Computed values

compound	symmetry	system	theory	calculated band-gap energy [eV]
LuAuS2	P63/mmc	-	HSE06	2.5
C1 Cr1 Mo1	P3m1	-	PBEsol	0.0
Os1 Ru1 Ta6	C2/m	-	HSE06	0.0
Br5 Li1 Rb1 Sc1	C2/c	-	HSE06	4.3
Os1 Te2	Pa3̄	-	HSE06	0.6
HgSnPo	P4/nmm	-	HSE06	0.0
ordered AgGaTe₀.₅S₁.₅	C2	-	evGW0@r2SCAN	2.0
Ag2GaBS4	I-4	-	r2SCAN0	3.9
V2SnO6	P-31m	spins ferromagnetic	LDA	0.0
C₁₁H₁₀N₄	P1̄	-	HSE06	3.8
Al1 N3 Y2	Immm	+1.6% biaxial strain parallel to (010)	LDA	0.4
Na3Cl	P4/mmm	-	r2SCAN+rVV10	0.0